Calculated properties

Task: estimate the r2SCAN result for TlBiP2S6 (space group P21).
Answer: 50 K vibrational entropy 65 J/(mol K), 100 K vibrational entropy 141 J/(mol K), 200 K vibrational entropy 256 J/(mol K), 298 K vibrational entropy 338 J/(mol K), 600 K vibrational entropy 499 J/(mol K) and 1000 K vibrational entropy 623 J/(mol K)

Task: estimate the r2SCAN+U result for Sr2GdMoO6 (space group P21/c).
Answer: 50 K vibrational entropy 19 J/(mol K), 100 K vibrational entropy 69 J/(mol K), 200 K vibrational entropy 166 J/(mol K), 298 K vibrational entropy 242 J/(mol K), 600 K vibrational entropy 399 J/(mol K) and 1000 K vibrational entropy 522 J/(mol K)

Task: estimate the r2SCAN result for Ba2N2F (space group C2/c).
Answer: 50 K vibrational entropy 20.5 J/(mol K), 100 K vibrational entropy 56.5 J/(mol K), 200 K vibrational entropy 113.5 J/(mol K), 298 K vibrational entropy 154.0 J/(mol K), 600 K vibrational entropy 232.5 J/(mol K) and 1000 K vibrational entropy 294.0 J/(mol K)

Q: What does r2SCAN+rVV10 give for AgC$_{6}$F$_{5}$ (space group #63)?
A: The 50 K vibrational entropy is 34 J/(mol K), the 100 K vibrational entropy is 78 J/(mol K), the 200 K vibrational entropy is 156 J/(mol K), the 298 K vibrational entropy is 220 J/(mol K), the 600 K vibrational entropy is 365 J/(mol K) and the 1000 K vibrational entropy is 497 J/(mol K).

Q: What does r2SCAN give for calcium ruthenium oxide (CaRuO$_{4}$) (space group #141)?
A: The 50 K vibrational entropy is 12.6 J/(mol K), the 100 K vibrational entropy is 44.4 J/(mol K), the 200 K vibrational entropy is 102.6 J/(mol K), the 298 K vibrational entropy is 146.4 J/(mol K), the 600 K vibrational entropy is 237.0 J/(mol K) and the 1000 K vibrational entropy is 309.6 J/(mol K).

Q: What does r2SCAN+rVV10 give for CH8BeF4LiNO (space group P21/c)?
A: The 50 K vibrational entropy is 22 J/(mol K), the 100 K vibrational entropy is 71 J/(mol K), the 200 K vibrational entropy is 160 J/(mol K), the 298 K vibrational entropy is 233 J/(mol K), the 600 K vibrational entropy is 405 J/(mol K) and the 1000 K vibrational entropy is 563 J/(mol K).

Task: estimate the r2SCAN result for intermetallic Pd$_{2}$In$_{3}$ (space group #164).
Answer: 50 K vibrational entropy 30.5 J/(mol K), 100 K vibrational entropy 86.0 J/(mol K), 200 K vibrational entropy 161.5 J/(mol K), 298 K vibrational entropy 209.5 J/(mol K), 600 K vibrational entropy 295.5 J/(mol K) and 1000 K vibrational entropy 358.5 J/(mol K)

Q: What does r2SCAN give for Pr$_{4}$NS$_{3}$Cl$_{3}$ (space group #186)?
A: The 50 K vibrational entropy is 51 J/(mol K), the 100 K vibrational entropy is 138 J/(mol K), the 200 K vibrational entropy is 278 J/(mol K), the 298 K vibrational entropy is 375 J/(mol K), the 600 K vibrational entropy is 558 J/(mol K) and the 1000 K vibrational entropy is 696 J/(mol K).

Q: What does r2SCAN give for CrO(SeO4) (space group P-1)?
A: The 50 K vibrational entropy is 7.0 J/(mol K), the 100 K vibrational entropy is 28.0 J/(mol K), the 200 K vibrational entropy is 77.7 J/(mol K), the 298 K vibrational entropy is 121.8 J/(mol K), the 600 K vibrational entropy is 221.9 J/(mol K) and the 1000 K vibrational entropy is 305.2 J/(mol K).

Q: What does r2SCAN give for copper zinc platinum oxide (CuZnPtO$_{4}$) (space group #74)?
A: The 50 K vibrational entropy is 8.4 J/(mol K), the 100 K vibrational entropy is 32.9 J/(mol K), the 200 K vibrational entropy is 86.1 J/(mol K), the 298 K vibrational entropy is 133.7 J/(mol K), the 600 K vibrational entropy is 238.0 J/(mol K) and the 1000 K vibrational entropy is 323.4 J/(mol K).

Q: What does r2SCAN give for intermetallic BaSrSn (space group #62)?
A: The 50 K vibrational entropy is 35.4 J/(mol K), the 100 K vibrational entropy is 76.2 J/(mol K), the 200 K vibrational entropy is 124.8 J/(mol K), the 298 K vibrational entropy is 153.9 J/(mol K), the 600 K vibrational entropy is 205.8 J/(mol K) and the 1000 K vibrational entropy is 243.9 J/(mol K).

Task: estimate the r2SCAN result for intermetallic TiPd$_{4}$Al$_{5}$ (space group #123).
Answer: 50 K vibrational entropy 28 J/(mol K), 100 K vibrational entropy 95 J/(mol K), 200 K vibrational entropy 216 J/(mol K), 298 K vibrational entropy 304 J/(mol K), 600 K vibrational entropy 470 J/(mol K) and 1000 K vibrational entropy 596 J/(mol K)

Q: What does r2SCAN give for InGaIrO6 (space group P-31c)?
A: The 50 K vibrational entropy is 9.9 J/(mol K), the 100 K vibrational entropy is 38.7 J/(mol K), the 200 K vibrational entropy is 104.4 J/(mol K), the 298 K vibrational entropy is 163.8 J/(mol K), the 600 K vibrational entropy is 297.0 J/(mol K) and the 1000 K vibrational entropy is 405.9 J/(mol K).

Q: What does r2SCAN+rVV10 give for rubidium aluminum selenide (RbAlSe$_{2}$) (space group #70)?
A: The 50 K vibrational entropy is 33.6 J/(mol K), the 100 K vibrational entropy is 72.8 J/(mol K), the 200 K vibrational entropy is 126.4 J/(mol K), the 298 K vibrational entropy is 162.0 J/(mol K), the 600 K vibrational entropy is 229.2 J/(mol K) and the 1000 K vibrational entropy is 279.2 J/(mol K).

Task: estimate the r2SCAN result for scandium tungsten oxide (Sc$_{2}$WO$_{6}$) (space group #150).
Answer: 50 K vibrational entropy 9.0 J/(mol K), 100 K vibrational entropy 35.1 J/(mol K), 200 K vibrational entropy 99.9 J/(mol K), 298 K vibrational entropy 159.3 J/(mol K), 600 K vibrational entropy 291.6 J/(mol K) and 1000 K vibrational entropy 400.5 J/(mol K)

Q: What does r2SCAN give for cobalt chromium sulfide (CoCrS$_{3}$) (space group #11)?
A: The 50 K vibrational entropy is 5.0 J/(mol K), the 100 K vibrational entropy is 24.0 J/(mol K), the 200 K vibrational entropy is 73.5 J/(mol K), the 298 K vibrational entropy is 114.0 J/(mol K), the 600 K vibrational entropy is 194.5 J/(mol K) and the 1000 K vibrational entropy is 257.0 J/(mol K).

Task: estimate the r2SCAN result for K$_{2}$Cd(CO$_{3}$)$_{2}$ (space group #166).
Answer: 50 K vibrational entropy 24 J/(mol K), 100 K vibrational entropy 82 J/(mol K), 200 K vibrational entropy 178 J/(mol K), 298 K vibrational entropy 249 J/(mol K), 600 K vibrational entropy 397 J/(mol K) and 1000 K vibrational entropy 522 J/(mol K)

Q: What does r2SCAN give for Ta4Ir5Sb5 (space group I-4)?
A: The 50 K vibrational entropy is 45 J/(mol K), the 100 K vibrational entropy is 164 J/(mol K), the 200 K vibrational entropy is 358 J/(mol K), the 298 K vibrational entropy is 487 J/(mol K), the 600 K vibrational entropy is 725 J/(mol K) and the 1000 K vibrational entropy is 902 J/(mol K).

Q: What does r2SCAN+rVV10 give for Y5AgSe8 (space group F-43m)?
A: The 50 K vibrational entropy is 84 J/(mol K), the 100 K vibrational entropy is 220 J/(mol K), the 200 K vibrational entropy is 423 J/(mol K), the 298 K vibrational entropy is 553 J/(mol K), the 600 K vibrational entropy is 792 J/(mol K) and the 1000 K vibrational entropy is 970 J/(mol K).

Experiment gives Al2Si2O7 (metakaolinite) a standard entropy of 32.8 cal/(mol K) (298 K).
Task: estimate the r2SCAN result for Al$_{2}$Si$_{2}$O$_{7}$ (space group #15).
Answer: 50 K vibrational entropy 3 J/(mol K), 100 K vibrational entropy 21 J/(mol K), 200 K vibrational entropy 75 J/(mol K), 298 K vibrational entropy 132 J/(mol K), 600 K vibrational entropy 273 J/(mol K) and 1000 K vibrational entropy 399 J/(mol K)

When ScBr3 (R-3) is measured, the standard entropy is 153.6 J/(mol K) (FeCl3 type, 298 K).
Task: estimate the r2SCAN+rVV10 result for scandium bromide (ScBr$_{3}$) (space group #148).
Answer: 50 K vibrational entropy 28.0 J/(mol K), 100 K vibrational entropy 68.0 J/(mol K), 200 K vibrational entropy 124.8 J/(mol K), 298 K vibrational entropy 162.0 J/(mol K), 600 K vibrational entropy 230.0 J/(mol K) and 1000 K vibrational entropy 280.8 J/(mol K)

Q: What does r2SCAN give for yttrium hafnium nitride (Y$_{3}$HfN$_{4}$) (space group #65)?
A: The 50 K vibrational entropy is 8.0 J/(mol K), the 100 K vibrational entropy is 37.6 J/(mol K), the 200 K vibrational entropy is 107.2 J/(mol K), the 298 K vibrational entropy is 166.4 J/(mol K), the 600 K vibrational entropy is 290.4 J/(mol K) and the 1000 K vibrational entropy is 388.8 J/(mol K).

Task: estimate the r2SCAN result for Cs$_{3}$NpO$_{4}$(OH)$_{2}$·3H$_{2}$O (space group #15).
Answer: 50 K vibrational entropy 80 J/(mol K), 100 K vibrational entropy 183 J/(mol K), 200 K vibrational entropy 342 J/(mol K), 298 K vibrational entropy 462 J/(mol K), 600 K vibrational entropy 720 J/(mol K) and 1000 K vibrational entropy 937 J/(mol K)

When CrSi (P213) is measured, the standard entropy is 43.9 J/(mol K) (298 K).
Task: estimate the r2SCAN result for CrSi (space group P213).
Answer: 50 K vibrational entropy 1.2 J/(mol K), 100 K vibrational entropy 8.0 J/(mol K), 200 K vibrational entropy 26.8 J/(mol K), 298 K vibrational entropy 42.6 J/(mol K), 600 K vibrational entropy 74.6 J/(mol K) and 1000 K vibrational entropy 99.4 J/(mol K)

Task: estimate the r2SCAN result for Ba$_{2}$ZnSc(BO$_{3}$)$_{3}$ (space group #2).
Answer: 50 K vibrational entropy 26 J/(mol K), 100 K vibrational entropy 86 J/(mol K), 200 K vibrational entropy 206 J/(mol K), 298 K vibrational entropy 302 J/(mol K), 600 K vibrational entropy 518 J/(mol K) and 1000 K vibrational entropy 704 J/(mol K)

As measured, GeO (phase not stated) has a standard entropy of 50 J/(mol K) (298 K).
Q: What does r2SCAN+rVV10 give for GeO (space group #29)?
A: The 50 K vibrational entropy is 4.8 J/(mol K), the 100 K vibrational entropy is 14.4 J/(mol K), the 200 K vibrational entropy is 33.0 J/(mol K), the 298 K vibrational entropy is 48.0 J/(mol K), the 600 K vibrational entropy is 79.0 J/(mol K) and the 1000 K vibrational entropy is 103.6 J/(mol K).

Task: estimate the r2SCAN+rVV10 result for CuS$_{2}$O$_{6}$F$_{2}$ (space group #2).
Answer: 50 K vibrational entropy 24 J/(mol K), 100 K vibrational entropy 69 J/(mol K), 200 K vibrational entropy 148 J/(mol K), 298 K vibrational entropy 213 J/(mol K), 600 K vibrational entropy 360 J/(mol K) and 1000 K vibrational entropy 486 J/(mol K)

Task: estimate the r2SCAN result for CdZnSeS (space group #160).
Answer: 50 K vibrational entropy 23.6 J/(mol K), 100 K vibrational entropy 57.6 J/(mol K), 200 K vibrational entropy 111.6 J/(mol K), 298 K vibrational entropy 148.0 J/(mol K), 600 K vibrational entropy 215.2 J/(mol K) and 1000 K vibrational entropy 266.0 J/(mol K)

Task: estimate the r2SCAN+rVV10 result for potassium praseodymium bromide (K$_{2}$PrBr$_{5}$) (space group #62).
Answer: 50 K vibrational entropy 67.2 J/(mol K), 100 K vibrational entropy 164.0 J/(mol K), 200 K vibrational entropy 288.8 J/(mol K), 298 K vibrational entropy 365.6 J/(mol K), 600 K vibrational entropy 503.2 J/(mol K) and 1000 K vibrational entropy 604.8 J/(mol K)

Task: estimate the r2SCAN result for calcium magnesium nitride (Ca$_{7}$Mg$_{2}$N$_{6}$) (space group #12).
Answer: 50 K vibrational entropy 20 J/(mol K), 100 K vibrational entropy 76 J/(mol K), 200 K vibrational entropy 213 J/(mol K), 298 K vibrational entropy 327 J/(mol K), 600 K vibrational entropy 564 J/(mol K) and 1000 K vibrational entropy 750 J/(mol K)

Q: What does r2SCAN+U give for LaCrSbO$_{6}$ (space group #9)?
A: The 50 K vibrational entropy is 14.4 J/(mol K), the 100 K vibrational entropy is 45.9 J/(mol K), the 200 K vibrational entropy is 113.4 J/(mol K), the 298 K vibrational entropy is 173.7 J/(mol K), the 600 K vibrational entropy is 306.9 J/(mol K) and the 1000 K vibrational entropy is 415.8 J/(mol K).

Experimentally, BaC2 (I4/mmm) has a standard entropy of 87.9 J/(mol K) (298.15 K).
Task: estimate the r2SCAN result for barium carbide (BaC$_{2}$) (space group #15).
Answer: 50 K vibrational entropy 14.4 J/(mol K), 100 K vibrational entropy 37.5 J/(mol K), 200 K vibrational entropy 73.8 J/(mol K), 298 K vibrational entropy 98.4 J/(mol K), 600 K vibrational entropy 144.0 J/(mol K) and 1000 K vibrational entropy 179.1 J/(mol K)